Simulation summary

When NaMnSi2O6 in C2/c is calculated with r2SCAN+U, the average volume of sodium atoms by Bader partitioning is 7.8 Å^3, the average volume of manganese atoms by Bader partitioning is 7.8 Å^3, the average volume of silicon atoms by Bader partitioning is 2.8 Å^3 and the average volume of oxygen atoms by Bader partitioning is 14.2 Å^3.

When 6H-Ba3SmRu2O9 is calculated with r2SCAN, the average volume of barium atoms by Bader partitioning is 23.2 Å^3, the average volume of samarium atoms by Bader partitioning is 14.5 Å^3, the average volume of ruthenium atoms by Bader partitioning is 9.9 Å^3 and the average volume of oxygen atoms by Bader partitioning is 13.4 Å^3.

When SrCa4Mg5 in P4/mmm is calculated with r2SCAN, the average volume of strontium atoms by Bader partitioning is 25.2 Å^3, the average volume of calcium atoms by Bader partitioning is 18.5 Å^3 and the average volume of magnesium atoms by Bader partitioning is 45.0 Å^3.

We ran r2SCAN on La3Pt8Sb in R3m and found that its average volume of lanthanum atoms by Bader partitioning is 19.6 Å^3, its average volume of platinum atoms by Bader partitioning is 20.1 Å^3 and its average volume of antimony atoms by Bader partitioning is 22.7 Å^3.